DFT results

PBEsol+D3 run on C10H4Bi2S2 (P21/c) finished: electronic density of states near the Fermi level (within about 0.4 eV) = 0.102 states/eV per atom